formula  space group  method  result
Bi12CoTa3O28  P1, triclinic  r²SCAN  volume of the conventional unit cell 639.3 Å³; number of atoms in the cell 44; volume per atom 14.53 Å³
Pd2ZrGa  Fm-3m, cubic  r²SCAN  volume of the conventional unit cell 264.5 Å³; number of atoms in the cell 16